Crystal & Space group & Functional & Result \\
\hline
SrCaAlNbO6 & F-43m & HSE06 hybrid DFT & cell volume (40 atoms) 459.0 Å³ \\
PbGa & R-3m & optB86b-vdW & cell volume (hexagonal axes, Z = 3) 155.3 Å³; volume per atom 25.88 Å³ \\
TlGaF4 & Pnma & r²SCAN+rVV10 & cell volume 337.9 Å³; number of formula units Z 4 \\
Ge & - & r2SCAN meta-GGA & cell volume (8 atoms) 183.3 Å³ \\
Pt7Sn(SO4)8 & P-1 & HSE06 hybrid DFT & cell volume (48 atoms) 745.0 Å³ \\
Cs3Sb2Br9 & P-3m1 & r²SCANh & cell volume 539.0 Å³; number of formula units Z 1 \\
antifluorite Mg2Sn & - & SevenNet-l3i5 (machine-learned potential) & cell volume (12 atoms) 316.3 Å³ \\
Zr4Ta4SiGe3 & I4mm & DFT (PBEsol) & cell volume 435.0 Å³; number of atoms in the cell 24 \\
Zn2OS & I-42d & MACE-MPA-0 (machine-learned potential) & cell volume (16 atoms) 252.5 Å³; volume per atom 15.78 Å³ \\
LaTa2O6 & C2/m & r²SCAN+rVV10 & cell volume (18 atoms) 253.3 Å³ \\
Ba2GaSe & P21/m & r2SCAN meta-GGA & cell volume 297.4 Å³; number of atoms in the cell 8 \\
CrBr3 & Pm-3m & r²SCAN+U & cell volume (4 atoms) 129.5 Å³ \\
NiCr2GeO6 & R3 & r²SCAN+U & cell volume (hexagonal axes) 290.4 Å³; number of formula units Z 3 \\
ScTa3Zr2 & P-62m & DFT (PBEsol) & cell volume 118.6 Å³; number of formula units Z 1 \\
Zn4Pb2Se4TeS & Cm & PET-MAD-S 1.6 (machine-learned potential) & cell volume 671.8 Å³; number of formula units Z 2; volume per atom 27.99 Å³ \\
La2MgZn & Fm-3m & r2SCAN meta-GGA & cell volume 459.5 Å³; number of formula units Z 4 \\
Heusler HfPd2Sn & Fm-3m & SevenNet-l3i5 (machine-learned potential) & cell volume 289.1 Å³; number of formula units Z 4 \\
6H-SiC & P63mc & DFT (PBEsol) & cell volume 124.7 Å³; number of formula units Z 6 \\
loellingite FeAs2 & - & r2SCAN meta-GGA & cell volume (Z = 2) 89.92 Å³ \\
Zr2Zn & I4/mmm & OFR2 & cell volume 119.6 Å³; number of formula units Z 2 \\
Cd2HgZnS4 & R3m & DFT (PBEsol) & cell volume (hexagonal axes) 564.7 Å³; number of formula units Z 3; volume per atom 23.53 Å³ \\
RbK2Ag3Sb2 & R-3m & r2SCAN meta-GGA & cell volume (hexagonal axes, 24 atoms) 762.9 Å³ \\
YSc2As3 & P4/mmm & DFT-LDA & cell volume 247.6 Å³; number of formula units Z 2 \\
Au2TiIn & Fm-3m & DFT (PBEsol) & cell volume 282.4 Å³; number of atoms in the cell 16 \\